When MnCs$_3$F$_5$ (No. 140) is calculated with r²SCAN+U, the E$_f$ is -2.91 eV per atom.
We ran r²SCAN on a neutral Al vacancy (8-fold site) in RuCu2Al3 (P4/mmm) (24-atom cell) and found that its average outward displacement of the defect's nearest neighbors is -0.111 angstrom and its maximum displacement of a host atom from its unrelaxed position is 0.112 angstrom.
When ScCN$_2$F (No. 63) is calculated with HSE06, the calculated band gap is 3.14 eV.
We ran r²SCAN on RhPtCuS$_4$ (No. 74) and found that its elastic stiffness C44 is 55.0 GPa, its elastic stiffness C55 is 52.8 GPa and its elastic stiffness C66 is 48.6 GPa.
We ran PBEsol on Al$_3$Sc$_7$ (No. 71) and found that its calculated band gap is 0.00 eV.
We ran r²SCAN on GaBeB$_3$O$_7$ (No. 12) and found that its E$_{ST}$(h⁺) is 0.55 eV and its self-trapped hole level depth is 1.83 eV.
We ran r²SCAN+rVV10 on BaThS3 (Pnma) and found that its barium 5p occupation number per atom is 6.0, its occupied Ba 5p band centre relative to the VBM is -11.78 eV, its thorium 6d occupation number per atom is 2.2, its thorium 5f occupation number per atom is 0.6, its occupied Th 5f band centre relative to the VBM is -1.27 eV and its sulfur 3p occupation number per atom is 4.9.
When Ca5AgGa4 (P4/mmm) is calculated with r²SCAN (remark: metallic, and in good metals electrons carry most of the heat), the Pugh's ductility index (B/G) is 1.53, the longitudinal wave velocity is 4.43 km s⁻¹, the shear-wave speed c$_s$ is 2.62 km s⁻¹, the Debye sound velocity v$_D$ is 2.90 km s⁻¹, the characteristic Debye temperature Θ is 298 K and the κ$_L$,min is 0.64 W m-1 K-1.
When YbH2 (Fm-3m) is calculated with r²SCAN, the reflectance dip wavelength is 520 nm and the dip reflectivity R$_{dip}$ is 5 %.
We ran HISS on HfSe (No. 194) (using the TiSe cell parameters) and found that its min. optical phonon freq. at Γ (imag. as negative) is 164.3 cm^-1.
When electrons in KAuSe2 (P4/mbm) is calculated with r²SCAN + SOC (remark: The undoped crystal's own electrons and holes change the coefficient by 10 μV/K or more up to 10¹⁹ per cm³ at 900 K, and the second set's often at heavier doping and lower temperature too. Those values hang on the gap, and on giving electrons and holes the same relaxation time. r2SCAN usually makes a gap too narrow. HSE06 gives these bands a gap of 1.60 eV), the (PF/τ)_max (300 K) is 45 ×10¹⁰ W/(m K² s), the (PF/τ)_max (600 K) is 92 ×10¹⁰ W/(m K² s) and the (PF/τ)_max (900 K) is 120 ×10¹⁰ W/(m K² s).
When RhNi$_2$Mg$_2$O$_6$ (No. 12) is calculated with r²SCAN+U, the magnetic moment per atom is 0.27 Bohr magnetons per atom.
We ran PBEsol on Cu2Au2SnPbO4 (C2) and found that its Θ$_D$ (elastic) is 180.4 K.
When Zn$_4$Cu$_2$Pt (No. 139) is calculated with r²SCAN, the Drude plasma energy ħΩ_p is 5.24 eV, the rms Fermi velocity ⟨v_F²⟩^(1/2) is 7.91 ×10⁵ m/s, the ρ$_{0λ}$ product is 15.5 ×10⁻¹⁶ Ω m², the ω$_p$,min is 4.67 eV, the max. plasma freq. is 6.21 eV and the resistivity × MFP along the best axis is 12.3 ×10⁻¹⁶ Ω m².
When Mo$_8$Zr$_3$Sc (No. 160) is calculated with r²SCAN, the resistivity–mean free path product along the worst axis is 14.9 ×10⁻¹⁶ Ω m².
We ran r²SCAN on VLaSi$_3$ (No. 194) and found that its volume scaling exponent of the magnetic moment is 3.69 and its bulk modulus is 93.8 GPa.